First-principles data

We ran r2SCAN on Ga₃Y₃Zn (space group C2/m) and found that its cell volume per atom is 22 Å3/atom.

We ran r²SCAN+U on Y2MgMnO6 (space group P21/c) and found that its CBM effective mass is 3.30 m0.

We ran PBEsol on a (110)-oriented slab of GaNi₂Zr (about 8 Å thick, with Al for the outermost Ga) and found that its mean nearest-neighbor separation is 2.505 Å, its distance between the outermost atomic planes is 6.802 Å and its dNN between a substituted site and the rest of the film is 2.496 Å.

We ran r²SCAN with spin–orbit coupling on p-type carriers in Hf₇O₁₆Ti (space group P-1) and found that its Seebeck coefficient S at T = 600 K and doping concentration 1e+18 cm⁻³ is 743 uV/K, its Seebeck coefficient S at T = 600 K and doping concentration 1e+19 cm⁻³ is 544 uV/K, its Seebeck coefficient S at T = 600 K and doping concentration 1e+20 cm⁻³ is 346 uV/K and its Seebeck coefficient S at T = 600 K and doping concentration 1e+21 cm⁻³ is 147 uV/K.

When a P–vacancy defect pair (PC–VC) in 4H-carborundum (space group P6₃mc) is calculated with HSE06, the metastable transition level ε(+/0) measured from the VBM is 2.28 eV, the metastable transition level ε(+/0) measured down from the CBM is 0.86 eV, the metastable transition level ε(0/-) measured from the VBM is 2.21 eV and the metastable transition level ε(0/-) measured down from the CBM is 0.93 eV.

When LaFe4Sb12 (space group Im-3) is calculated with r2SCAN, the La-site Vzz is 0.00 ×10²¹ V/m², the Fe-site Vzz is 4.01 ×10²¹ V/m², the η of the EFG at Fe is 0.00, the Sb-site Vzz is -17.9 ×10²¹ V/m², the η of the EFG at Sb is 0.39 and the absolute value of the nuclear quadrupole coupling constant of antimony is 235 MHz.

When AlZn₃ (space group P6₃/mmc) is calculated with r2SCAN, the cell volume per atom is 15 Å3/atom.

When Al₄CuNi₂ (space group I4/mmm) is calculated with PBEsol (remark: without LO-TO splitting), the highest phonon wavenumber at q = 0 (without LO–TO splitting) is 314 cm-1.

We ran r²SCAN and r²SCAN+U on BaNiO₆Te (space group P312) (remark: signs depend on the cell's orientation) and found that its r41^ion is -0.77 pm/V and its r22^ion is 1.02 pm/V.

We ran HSE06 on Pt₂S₇Sn₂Te (space group Cm) (+5.4% shear strain between [001] and [010]) and found that its mean nearest-neighbor separation is 2.431 Å, its minimum first-shell coordination distance d_min of Pt is 2.360 Å and its longest Pt bond length in the first coordination shell is 2.641 Å.

When LaRu4P12 (space group Im-3) is calculated with r2SCAN, the enthalpy of formation is -0.8 eV/atom.

When AsIn₃Sb₂ (space group P6₃mc) is calculated with r2SCAN (remark: metallic, and in good metals electrons carry most of the heat; the lattice part leaves out scattering by electrons, so may be too high), the min. optical phonon freq. at Γ (imag. as negative) is 23.86 cm-1, the average κL at room temperature is 9.857 W/m-K, the lattice contribution to the thermal conductivity normal to the c axis at room temperature is 10.51 W/m-K, the κL along the c axis at room temperature is 8.560 W/m-K and the average lattice thermal conductivity of the isotopically pure crystal at room temperature is 9.891 W/m-K.

When p-type carriers in BKLi₂O₃ (space group Pnma) is calculated with HSE06 with spin–orbit coupling (remark: The holes are so heavy that they may hop rather than move in bands, which the calculation assumes), the maximum power factor per unit relaxation time (PF/τ) at room temperature is 11 ×10¹⁰ W/(m K² s), the maximum power factor per unit relaxation time (PF/τ) at 600 K is 11 ×10¹⁰ W/(m K² s) and the maximum power factor per unit relaxation time (PF/τ) at 900 K is 9.0 ×10¹⁰ W/(m K² s).

When BaCrN₄Pu₂ (space group Cmcm) is calculated with r2SCAN, the total DOS at the Fermi energy calculated with SOC is 0.51 per eV per atom.

We ran r2SCAN on ScF₃ (scandium(III) fluoride) (space group R-3c) and found that its ω_max is 671 cm-1, its frequency of the uppermost LO branch as q → 0 is 671 cm-1, its average phonon wavenumber is 278 cm-1, its Debye temperature θD from the average phonon frequency is 534 K, its widest gap in the phonon density of states is 110 cm-1 and its vibrational energy at 0 K is 51.8 meV per atom.

We ran r2SCAN on cubic Laves phase Co₂Nb and found that its calculated Eg is 0.0 eV. As measured, Co2Nb (Fd-3m) has a band gap of 0 eV (MgCu2 type, a metal, no gap).

We ran r²SCAN with HSE06 band edges on crystalline Ta on amorphous HfSiO4 with 2 O/nm² between them (remark: a learned potential made the glass; doubtful) and found that its Schottky barrier Φp is 4.502 eV.

When S₄Y₅ (space group R-3m) is calculated with r2SCAN, the average Bader volume of Y is 19.5 Å³ and the average Bader volume of S is 27.0 Å³.

We ran PET-MAD-S 1.6 (machine-learned potential) on SSe₄TeZn₆ (space group C2/m) (remark: without LO-TO splitting) and found that its highest phonon wavenumber at q = 0 (without LO–TO splitting) is 225 cm-1.

We ran r2SCAN on CuMg₂Pd (space group P4/mmm) and found that its reflectance at 450 nm is 68 %, its reflectance at 550 nm is 64 %, its reflectance at 633 nm is 79 % and its reflectance at 650 nm is 81 %.

We ran HSE06 on Br₁₂Cs₄Ge₃Mn (space group Im-3m) and found that its calculated Eg is 2.1 eV.

When Ba₂KNpS₅ (space group Immm) is calculated with r²SCAN+rVV10, the energy above the convex hull is 119 meV per atom, the cohesion energy is 4.75 eV/atom, the ρ_calc is 4.18 g/cm^3 and the ΔEf with SOC is -1.911 eV/atom.

We ran r2SCAN on an isolated Sr solute atom in YSi₂ (yttrium disilicide) (space group P6/mmm) (remark: it replaces Y) and found that its ΔH_sol at saturation is 0.23 eV and its solute misfit volume is 8.5 Å³ per solute atom.

We ran r2SCAN on Ca3Pd2Sb2 (space group Pbcm) and found that its n(Pd 4d) per atom summed over filled states is 9.6, its mean energy of the filled palladium 4d states measured from the Fermi level is -3.33 eV, its n(Sb 5s) per atom summed over filled states is 1.7, its mean energy of the filled antimony 5s states measured from the Fermi level is -10.01 eV, its n(Sb 5p) per atom summed over filled states is 4.5 and its mean energy of the filled antimony 5p states measured from the Fermi level is -3.06 eV.

When C₆H₄LiNO₃ (space group C2/c) is calculated with r²SCAN+rVV10, the energy above the convex hull is 313 meV per atom, the cohesion energy is 5.18 eV/atom and the ρ_calc is 1.60 g/cm^3.

We ran r²SCAN+rVV10 shifted to the HSE06 gap on Tl3UGe2Se6 (space group C2/m) and found that its calculated absorption threshold measured from the band-gap energy is 0.13 eV, its direct optical absorption onset E_onset at 10 μm⁻¹ is 1.88 eV, its direct contribution to the absorption coefficient at 589 nm is 11 per μm and its ideal solar conversion efficiency of a 0.5 micron thick PV cell without phonon-assisted absorption is 27.1 %.

We ran r2SCAN on Pd₈Se (space group P-62m) and found that its magnetization M is 0.1 μ_B/atom.

When Ba₂HfTe₅Zn (space group Cmc2₁) is calculated with r²SCAN+rVV10, the hole effective mass along a is 0.78 m0, the mh* (∥ c) is 0.82 m0 and the hole effective mass along [010] is 1.0 m0.

When Ir₆RhTi₅ (space group Immm) is calculated with r2SCAN, the Rh-site Vzz is -2.88 ×10²¹ V/m².

We ran r²SCAN+U on CaNiO₆Si₂ (space group C2/c) and found that its single-crystal elastic constant C44 is 74.8 GPa, its single-crystal elastic constant C55 is 55.0 GPa, its single-crystal elastic constant C66 is 74.6 GPa, its single-crystal elastic constant C15 is 20.9 GPa, its single-crystal elastic constant C25 is 12.8 GPa and its single-crystal elastic constant C35 is 23.8 GPa.

When Fe₂Ge₃Mn₃ (space group Fmmm) is calculated with TM (remark: doubtful: it includes the strain energy of another functional's geometry), the enthalpy of formation is -0.2 eV/atom.

When electron carriers in BiGeTe₃ (space group P-31m) is calculated with HSE06 with spin–orbit coupling, the Seebeck coefficient S at room temperature and doping concentration 1e+18 cm⁻³ is -165 uV/K, the Seebeck coefficient S at room temperature and doping concentration 1e+19 cm⁻³ is -74 uV/K and the Seebeck coefficient S at room temperature and doping concentration 1e+20 cm⁻³ is -50 uV/K.